Simulation summary

With PBEsol, we obtain for NbRuRhAl (P4mm) (remark: without LO-TO splitting) a highest Γ-point phonon frequency of 346 cm^-1. With r2SCAN+rVV10, we obtain for Cs$_{4}$BaI$_{6}$ (C2/m) (remark: without LO-TO splitting) a highest Γ-point phonon frequency of 103 cm^-1.